Compound & Symmetry & System & Functional & Remark & Result \\
\hline
Au3Cl2Cs4K & P4mm, No. 99 & - & r2SCAN+rVV10 & - & calculated minimum direct band gap 1.71 eV \\
Y3Rh2Pt & P4/mmm & - & PET-OMAD-S (machine-learned potential) & - & E_form -0.93 eV/atom \\
Sr2CaAu4Sn3 & P-4m2 & - & DFT-r2SCAN & - & plasma frequency ω_p 3.96 eV; rms electron group velocity at E_F 5.90 ×10⁵ m/s; resistivity–mean free path product (ρλ) 19.5 ×10⁻¹⁶ Ω m²; smallest intraband plasma frequency 3.89 eV; ω_p,max 4.08 eV; resistivity scaling figure of merit ρλ for the best axis 19.2 ×10⁻¹⁶ Ω m² \\
CaCu2GaZn & Imm2, No. 44 & - & DFT-r2SCAN & - & bare Drude plasma energy 6.10 eV; lowest unscreened intraband plasma energy over electric-field directions 5.59 eV; lowest plasmon excitation energy 11.97 eV; LSPR quality factor −ε′/ε″ (λ = 633 nm) 1.1; α_s (opaque sample) 26 %; T_vis of a 10 nm film 31 % \\
KCaBr3 & Cmcm & -2.25% biaxial strain in the (001) plane & DFT-PBEsol & - & strain energy per atom 3.754 meV per atom; average in-plane stress (σ_xx + σ_yy)/2 (tensile > 0) -0.891 GPa \\
LaO12Y7 & C2/c, No. 15 & at 600 K & DFT-r2SCAN & - & phonon thermal conductivity 4.1 W/mK; isotopically pure lattice thermal conductivity 4.1 W/mK; lattice thermal conductivity at a grain size of 100 nm 2.9 W/mK; lattice thermal diffusivity 1.6 mm²/s; constant-volume heat capacity 2.56 MJ/(m³ K); C_v-weighted anharmonic phonon linewidth as % of frequency 3.4 \\
SSb2Te2 & R-3m, No. 166 & - & r2SCAN+rVV10 & - & B_0 32 GPa \\
C4H8N2O3 & P21, No. 4 & - & r2SCAN+rVV10 & - & electron DOS mass m_de 4.3 mₑ; conduction band effective density of states N_c at 300 K 2.3e+20 per cm³; E_CB2 − E_CB1 0.10 eV; hole mass 2.9 mₑ; m_h* (DOS) 4.1 mₑ; valence band effective density of states N_v at 300 K 2.1e+20 per cm³ \\
Pt4Rh4Ru & I4/mmm, No. 139 & - & DFT-r2SCAN & - & ε_2 at 3 eV excluding the intraband (Drude) term 15; ε_2 at 5 eV excluding the intraband (Drude) term 4.4 \\
CdTe & - & Au interstitial migration, 1+ charge state & DFT-HSE06 & - & E_mig for 3D diffusion 0.49 eV \\
Si2GeSn & I212121 & neutral Si-on-Sn antisite, 32-atom cell, from the pure elements & optB88-vdW & doubtful: it includes the strain energy of another functional's geometry & defect formation energy -0.42 eV \\
GeO3Ti & P4mm, No. 99 & at 4 GPa & DFT-HSE06 & - & cell length a 3.712 Å; c-axis length 4.359 Å; volumetric mass density 4.659 g cm⁻³; average nearest-neighbour interatomic distance 1.891 Å; minimum first-shell coordination distance d_min of Ti 1.687 Å; distance from titanium to the furthest atom in its first coordination sphere 1.687 Å \\